DFT results

| formula | space group | case | method | median phonon mean free path for heat conduction [nm] | median velocity of the phonons responsible for heat conduction [km/s] | median lifetime of heat-carrying phonons [ps] |
|---|---|---|---|---|---|---|
| Sr₆CaSn(BO₃)₆ | R3̄ | for T = 600 K | DFT (r2SCAN) | 6.7 | 2.8 | 1.9 |
| palladium thiophosphate (Pd₃P₂S₈) | P3̄m1 | for T = 300 K | r²SCAN+rVV10 | 37 | 1.6 | 20 |